Simulation summary

According to DFT-HSE06, Zr on Lu's site in Lu4Hf3O12 in P-1 (site 2i at 0.39 0.7 0.87) (remark: further charges may be stable) has a (+1/-1) CTL above the VBM of 5.34 eV, a (+1/-1) CTL below the CBM of 0.85 eV, a (-1/-3) CTL above the VBM of 5.65 eV and a (-1/-3) CTL below the CBM of 0.55 eV.
At the r2SCAN+SOC level, conduction electrons in TiP-type HfAs (remark: The undoped crystal's own electrons and holes change the coefficient by 10 μV/K or more up to 10²¹ per cm³ at 300 K, up to 10²¹ at 600 K and up to 10²¹ at 900 K, and the second set's often at heavier doping and lower temperature too. Those values hang on the overlap, and on giving electrons and holes the same relaxation time. r2SCAN can close a real gap. HSE06 gives these bands no gap) shows a Seebeck coefficient α for a doping density of 1e+18/cm³ at room temperature of -18 uV/K, a Seebeck coefficient α for a doping density of 1e+19/cm³ at room temperature of -18 uV/K, a Seebeck coefficient α for a doping density of 1e+20/cm³ at room temperature of -18 uV/K and a Seebeck coefficient α for a doping density of 1e+21/cm³ at room temperature of -18 uV/K.
At the r2SCAN+rVV10 with HSE06 band edges level, rhombohedral RbIO₃(112̄0) deposited on rhombohedral BiAlO₃(112̄0) shows a VBM of RbIO₃ relative to BiAlO₃ of -0.40 eV.
According to DFT-r2SCAN, Mg3As2 in R-3c has a C11 of 115 GPa, a C12 of 43.9 GPa, a C13 of 28.7 GPa, a C33 of 61.6 GPa, a C44 of 25.6 GPa and a C14 of 2.2 GPa.
At the DFT-r2SCAN level, La₆NiZn₅ in #71 shows an optical absorption per unit volume of a small spherical particle in water between 400 and 700 nm of 18 μm²/μm³ and an optical absorption per unit volume of a small spherical particle in water between 700 and 1350 nm of 5.5 μm²/μm³.
At the DFT-HSE06 level, Np₆PuN₁₂ in #148 shows a calculated energy band gap of 1.08 eV.
According to r2SCAN+rVV10 with HSE06 band edges, cubic Ge(100) deposited on tetragonal BaWO₄(001) has a VBM of Ge relative to BaWO₄ of 4.93 eV and a CBM of Ge relative to BaWO₄ of -0.618 eV.
According to r2SCAN+rVV10 shifted to the HSE06 gap, Cs₂TcCl₂F₄ in #12 has a n(0) of 1.68, an electronic part of the relative permittivity (ε_el) of 2.82, a n(589 nm) of 1.70, a birefringence Δn at long wavelengths of 0.169, an optical birefringence at 589 nm of 0.189 and an Abbe value of 39.
At the r2SCAN+rVV10 level, Ba2Ca2BiSbO in I4mm (at 300 K) shows a median speed of the phonons responsible for heat conduction along the easiest heat-flow direction of 1.9 km s⁻¹ and a median phonon scattering time for heat-carrying modes in the direction of best heat conduction of 15 ps.
According to r2SCAN+rVV10, Ag3NbSe4 in P-43m has a C11 of 51.6 GPa, a C12 of 11.0 GPa and a C44 of 6.2 GPa.
At the HSE06+D3(BJ) level, ZnBiBr in Cmcm shows a m_e* of 0.08 m_0.
According to r2SCAN+U shifted to the HSE06 gap, SrGa₂UBr₈ in #10 has a n(0) of 1.93, an electronic part of the relative permittivity (ε_el) of 3.71, a n(589 nm) of 2.07, a birefringence Δn at long wavelengths of 0.109, an optical birefringence at 589 nm of 0.223 and a direct absorption onset at α = 1 μm⁻¹ of 2.24 eV.
According to DFT-r2SCAN, Ta₆W₅Fe in #71 has an absolute local spin moment on Fe including SOC of 1.68 μB.
According to r2SCAN+rVV10 and r2SCAN, ordered Cs₀.₄Li₀.₆I in #12 has a hole Fröhlich coupling constant of 6.41 and an averaged LO-phonon energy E_LO of 18 meV.
At the DFT-r2SCAN level, BaCaMgAu2 in I-4m2 shows a reflectance at a wavelength of 450 nm of 68 %, a reflectance at a wavelength of 550 nm of 68 %, a reflectance at a wavelength of 633 nm of 63 % and a reflectance at a wavelength of 650 nm of 63 %.
At the r2SCAN+rVV10 level, a configurationally random alloy of AgIn₀.₅Ga₀.₅Te₂ in #122 shows a volume per atom of 31.8 Å³/atom.